Calculated properties

[r²SCAN] AgCuF₄ in C2/c: volume of the conventional unit cell = 302.4 Å³, number of formula units Z = 4, volume per atom = 12.60 Å³
[vdW-DF2] TaPd₂Ni in P4/mmm: volume of the conventional unit cell (Z = 1) = 63.45 Å³
[r²SCAN] Ca₂Ag₃GaAl₄ in P4̄m2: volume of the conventional unit cell (10 atoms) = 204.6 Å³
[r2SCAN+rVV10] KPN₂ in I4̄2d: volume of the conventional unit cell = 196.5 Å³, number of formula units Z = 4
[r²SCAN] BaCaSn₄ in P3̄m1: volume of the conventional unit cell = 198.5 Å³, number of formula units Z = 1, volume per atom = 33.08 Å³
[SevenNet-0 (machine-learned potential)] BaPbSc₄O₈ in F4̄3m: volume of the conventional unit cell (56 atoms) = 847.9 Å³
[AM05] SrMn₂SiGe in Cmcm: volume of the conventional unit cell = 349.8 Å³, number of atoms in the cell = 20
[r²SCAN] Fe8CuNi3 in P-3m1: volume of the conventional unit cell = 140.8 Å³, number of formula units Z = 1
[HSE] CsKPtC₂ in P3m1: volume of the conventional unit cell (Z = 1) = 136.1 Å³
[r²SCAN] K₂Fe₂AlGaH₁₂ in C2: volume of the conventional unit cell = 374.2 Å³, number of formula units Z = 2, volume per atom = 10.39 Å³
[rigid-ion Morse (force field)] reidite (ZrSiO4) in I41/a: volume of the conventional unit cell = 238.5 Å³, number of formula units Z = 4
[r2SCAN+rVV10] Ho₄Sb₃ in I4̄3d: volume of the conventional unit cell (28 atoms) = 751.5 Å³
[rev-vdW-DF2] ZrTiGe in P4/nmm: volume of the conventional unit cell (6 atoms) = 109.3 Å³
[r²SCAN] Sc₄Mg₃Cu in P4/mmm: volume of the conventional unit cell (8 atoms) = 175.0 Å³
[PET-OMAD-S (machine-learned potential)] Hg₄SSe₂Te in C2: volume of the conventional unit cell = 935.3 Å³, number of formula units Z = 4
[GGA-PBEsol] trinickel tetrasulfide in C2/m: volume of the conventional unit cell = 192.3 Å³, number of formula units Z = 2, volume per atom = 13.73 Å³